Calculated properties

formula & space group & system & theory & remark & result \\
\hline
Sc2Ru3Cu & R-3m & - & DFT-r2SCAN & - & absorption of a small sphere in water (400 to 700 nm) 11 μm²/μm³; absorption of a small sphere in water (700 to 1350 nm) 3.0 μm²/μm³ \\
omega-phase zirconium & - & - & DFT (LDA) & - & lowest optical phonon at the zone centre (negative if imaginary) 61.55 cm⁻¹ \\
Na$_3$MnCr$_2$Te$_6$ & C2/m, no. 12 & - & DFT-HSE06 & - & computed band gap 0.0 eV \\
Ba2AsF & R-3m & (0001) surface, atoms: as cut & r2SCAN+rVV10 & - & surface semilocal ionisation energy 3.68 eV; surface semilocal electron affinity 2.46 eV \\
Hf2BBi & P63/mmc & - & DFT-r2SCAN & - & field gradient Vzz (Hf) 6.95 ×10²¹ V/m²; field gradient's asymmetry (Hf) 0.00; quadrupole coupling size (Hf) 566 MHz; highest NQR line (Hf) 121 MHz; field gradient Vzz (B) 0.10 ×10²¹ V/m²; field gradient's asymmetry (B) 0.00 \\
KBa$_2$P & R$\bar{3}$m, no. 166 & - & DFT-r2SCAN & - & shear modulus 4 GPa; Young's modulus 10 GPa \\
LiRuF$_6$ & P312, no. 149 & - & DD-RSH-CAM & - & largest spin moment on one atom 2.108 μB \\
CdGe$_2$Br$_6$ & C2/m, no. 12 & - & rVV10 & without LO-TO splitting & highest zone-center phonon 178 cm⁻¹ \\